First-principles data

According to r²SCAN+U, Co2HTeO6 (space group P1) has a conduction-band effective mass at 18° from [01−1] of 6.0 m₀, an electron effective mass in a direction tilted 3 degrees from the a axis of 9.0 m₀ and a conduction-band effective mass at 14° from [1−1−1] of 10 m₀.
At the r²SCAN level, orthorhombic BaCuTiS3 (space group Cmcm, orthorhombic) shows a me* along c of 0.52 m₀, an effective mass of electrons along the crystallographic a axis of 1.4 m₀ and a me* along b of 13 m₀.
According to r²SCAN, orthorhombic Tl2Au4S3 (space group Pmmn, orthorhombic) has an effective mass of electrons along the crystallographic a axis of 0.23 m₀, a me* along c of 0.47 m₀ and a me* along b of 0.83 m₀.
According to r²SCAN+rVV10, monoclinic RbUI6 (space group C2/m, monoclinic) has an electron effective mass in a direction tilted 7 degrees from the a axis of 1.8 m₀ and an electron effective mass at 7° from c* of 7.5 m₀.
According to r²SCAN+U, orthorhombic ZnCoSnO4 (space group Imma, orthorhombic) has a me* along c of 0.27 m₀, a me* along b of 0.27 m₀ and an effective mass of electrons along the crystallographic a axis of 0.28 m₀.
According to r²SCAN, monoclinic NaCuAsO4 (space group P21/c, monoclinic) has a me* along b of 15 m₀, an electron effective mass at 4° from c* of 16 m₀ and an electron effective mass in a direction tilted 4 degrees from the a axis of 41 m₀.
According to r²SCAN+rVV10, triclinic C13H16N2O3Pd (space group P-1, triclinic) has an electron effective mass in a direction tilted 6 degrees from the a axis of 2.9 m₀, a conduction-band effective mass at 9° from [111] of 13 m₀ and a conduction-band effective mass at 21° from [01−1] of 22 m₀.
According to r²SCAN, trigonal Y2Sc4S9 (space group P-3c1, trigonal) has an in-plane electron effective mass m*ab of 1.7 m₀ and a me* along c of 2.6 m₀.
According to r²SCAN+rVV10, triclinic C20H28Br2N8 (space group P-1, triclinic) has a conduction-band effective mass at 22° from [110] of 1.7 m₀ and a conduction-band effective mass at 9° from [1−10] of 3.2 m₀.
According to r²SCAN, orthorhombic Sc2O2Se (space group Fddd, orthorhombic) has a me* along c of 0.70 m₀, a me* along b of 1.6 m₀ and an effective mass of electrons along the crystallographic a axis of 1.6 m₀.
At the r²SCAN level, tetragonal Li2CaSnF8 (space group I-4, tetragonal) shows an in-plane electron effective mass m*ab of 0.97 m₀ and a me* along c of 0.87 m₀.
At the r²SCAN+rVV10 level, orthorhombic GaSeCl (space group Pmn21, orthorhombic) shows an effective mass of electrons along the crystallographic a axis of 0.22 m₀, a me* along c of 0.48 m₀ and a me* along b of 0.58 m₀.
According to r²SCAN, monoclinic Na2Ti(BO3)2 (space group C2/m, monoclinic) has a me* along b of 1.9 m₀, an electron effective mass along a direction 16° from [001] of 3.1 m₀ and an electron effective mass m* along a direction tilted 16° from the reciprocal axis a* of 5.4 m₀.
According to r²SCAN, orthorhombic Sr3O2(SO4) (space group Cmc21, orthorhombic) has a me* along c of 0.46 m₀, an effective mass of electrons along the crystallographic a axis of 0.54 m₀ and a me* along b of 0.56 m₀.
According to r²SCAN+U+rVV10, orthorhombic FeBrCl (space group Cmc21, orthorhombic) has an effective mass of electrons along the crystallographic a axis of 0.80 m₀ and a me* along b of 6.6 m₀.
According to r²SCAN, trigonal Rb3Li2AuF9 (space group P-3m1, trigonal) has an in-plane electron effective mass m*ab of 5.4 m₀.
At the r²SCAN+U level, monoclinic Ca2ZrVO6 (space group C2/m, monoclinic) shows an electron effective mass m* along a direction tilted 3° from the reciprocal axis a* of 0.82 m₀, a me* along b of 1.6 m₀ and an electron effective mass along a direction 3° from [001] of 1.6 m₀.
According to r²SCAN, monoclinic RbC2AsO6 (space group C2/c, monoclinic) has an electron effective mass along a direction 14° from [001] of 2.5 m₀, a me* along b of 20 m₀ and an electron effective mass m* along a direction tilted 14° from the reciprocal axis a* of 22 m₀.
According to r²SCAN+rVV10, tetragonal NpCl4F (space group I4/m, tetragonal) has an in-plane electron effective mass m*ab of 38 m₀.
At the r²SCAN level, La9AlGe3S21 (space group R3) shows an in-plane electron effective mass m*ab of 1.4 m₀ and a me* along c of 0.78 m₀.
According to r²SCAN+U, trigonal Ba3CaCo2O8 (space group P-3m1, trigonal) has an in-plane electron effective mass m*ab of 36 m₀ and a me* along c of 3.9 m₀.
According to r²SCAN+rVV10, LaBiOSe2 (space group P4/nmm) has an in-plane electron effective mass m*ab of 0.13 m₀ and a me* along c of 7.8 m₀.
According to r²SCAN+rVV10, tetragonal Tl3Zn2Cl2F5 (space group I4/mmm, tetragonal) has an in-plane electron effective mass m*ab of 0.92 m₀ and a me* along c of 0.47 m₀.
At the r²SCAN+U level, triclinic NiFe2V3(PO4)6 (space group P1, triclinic) shows an electron effective mass along a direction 16° from [001] of 28 m₀, an electron effective mass m* along a direction tilted 12° from the reciprocal axis a* of 33 m₀ and an effective mass of electrons (16° from the normal to the a–c plane) of 39 m₀.
At the r²SCAN level, orthorhombic CuMgPu2O8 (space group Cmmm, orthorhombic) shows an effective mass of electrons along the crystallographic a axis of 1.1 m₀, a me* along b of 1.6 m₀ and a me* along c of 3.2 m₀.
According to r²SCAN+rVV10, K3DySc2Te6 (space group C2/m) has a me* along b of 0.53 m₀, an electron effective mass in a direction tilted 2 degrees from the a axis of 0.54 m₀ and an electron effective mass at 2° from c* of 1.1 m₀.
According to r²SCAN+rVV10, orthorhombic NH4I3 (space group Pnma, orthorhombic) has an effective mass of electrons along the crystallographic a axis of 1.1 m₀, a me* along c of 1.6 m₀ and a me* along b of 4.7 m₀.
At the r²SCAN+U+rVV10 level, Tutton salt (NH4)2Fe(SO4)2·6H2O shows an electron effective mass along [101] of 1.7 m₀, a me* along b of 1.7 m₀ and a conduction-band effective mass at 21° from [10−1] of 1.8 m₀.
According to r²SCAN, monoclinic Li2LaYSe4 (space group P2/m, monoclinic) has an electron effective mass along a direction 9° from [001] of 0.46 m₀, a me* along b of 0.55 m₀ and an electron effective mass m* along a direction tilted 9° from the reciprocal axis a* of 0.64 m₀.
According to r²SCAN+U+rVV10, monoclinic LiCaMnCl5 (space group C2/c, monoclinic) has a me* along b of 3.4 m₀, an electron effective mass m* along a direction tilted 5° from the reciprocal axis a* of 4.2 m₀ and an electron effective mass along a direction 5° from [001] of 6.5 m₀.
According to r²SCAN+rVV10, monoclinic SrP4 (space group P21/c, monoclinic) has a conduction-band effective mass at 15° from [101] of 0.36 m₀, a me* along b of 1.6 m₀ and an electron effective mass along [10−1] of 2.9 m₀.
According to r²SCAN+rVV10, tetragonal Tl2TeI2Br4 (space group I4/m, tetragonal) has an in-plane electron effective mass m*ab of 0.93 m₀ and a me* along c of 0.39 m₀.